Computed values

Ta3InC (Cmcm); r²SCAN; ρλ along the worst axis 24.2 ×10⁻¹⁶ Ω m²
Al6As5Sb (C222); PET-OMAD-S+D3(BJ) (machine-learned potential); lowest ω_opt(Γ) (< 0 if imaginary) 70.11 1/cm; mean κ_lat (T = 300 K) 34.03 W m⁻¹ K⁻¹; Tr(κL)/3 at 300 K with zero isotopic mass variance 34.33 W m⁻¹ K⁻¹
Li13Si4 (Pbam); r²SCAN; second-order elastic constant C11 78.5 GPa; second-order elastic constant C12 18.6 GPa; second-order elastic constant C13 7.3 GPa; second-order elastic constant C22 67.2 GPa; second-order elastic constant C23 5.9 GPa; second-order elastic constant C33 86.9 GPa
Pn-3m SiC2N4(110) on Fddd Sc2S3(001); r²SCAN+rVV10 with HSE06 band edges; valence-band offset (SiC2N4 minus Sc2S3) -1.29 eV; conduction-band offset (SiC2N4 minus Sc2S3) 2.34 eV
MgB2C2 (Pnnm), applied [010]–[001] shear of +5.4%; GGA-PBEsol; strain-induced change in total energy 5.296 meV atom⁻¹; shear component of the stress tensor 3.421 GPa
SnPtZr6 (Pm-3); r²SCAN; heat of formation -0.52 eV atom⁻¹
Cm(NO3)(SO4)·3H2O (P2_1/m); HSE06; calculated VBM–CBM gap 5.09 eV
Pd3MgO6 (Cmmm); r²SCAN; high-frequency dielectric constant 12.5; lattice contribution to the permittivity ε_latt 4.55; refractive index 3.53; birefringence 0.570; electronic zero-frequency reflectivity R(0) 0.312; electronic contribution to the polarizability 20.7 Å³ per formula unit
IrPt2O6 (C2/m); r²SCAN+rVV10; exfoliation energy normalised by in-plane area 27.8 meV Å⁻²; E_exf per atom 78 meV atom⁻¹; exfoliation energy relative to a lower-energy bulk stacking 28.9 meV Å⁻²
LiCeBr5 (C2/c); r²SCAN+rVV10; m*h (6° off [101]) 2.5 m₀; m*h (6° off [10−1]) 5.2 m₀; hole effective mass along the b axis 8.4 m₀
AlLaO3 (Cmcm), for T = 600 K; r²SCAN; lattice thermal conductivity along the a axis within a single 100 nm grain 1.6 W m⁻¹ K⁻¹; single-grain lattice thermal conductivity κl (b axis, 100 nm grain) 1.7 W m⁻¹ K⁻¹; lattice thermal conductivity along the c axis within a single 100 nm grain 2.2 W m⁻¹ K⁻¹
CdNi5P (P4/mmm); r²SCAN+rVV10; density of states within about 0.2 eV of the Fermi energy 0.840 states/eV per atom
InSc3S6 (R3), Cr substituting for Sc (Cr_Sc), Wyckoff position 3a (0, 0, 0.2); r²SCAN with HSE06 band edges; zero-phonon line (ZPL) for hole capture at q = -1 2.11 eV; reorganization energy for hole capture by the q = -1 defect 0.35 eV; avg. phonon energy (h⁺ capture at q = -1) 34 meV; lower bound on the Huang–Rhys factor S for hole capture in charge state -1 10.1; classical NMP hole-capture barrier (initial charge state -1) 2.26 eV; emission peak energy for radiative hole capture in charge state -1 1.76 eV
Ba2SrC6F5 (P-6m2); r²SCAN; heat of formation -2.25 eV atom⁻¹
Al2CoTa (P4/mmm); r²SCAN; unit-cell edge length a 2.841 Å; c-axis length 6.851 Å; mass density 8.828 g/cc; mean nearest-neighbour (NN) spacing 2.545 Å; closest atom–atom distance 2.447 Å
bixbyite Dy2O3; r²SCAN (remark: 4f levels left out); calculated VBM–CBM gap 4.50 eV; vs experiment: band gap 5.0 eV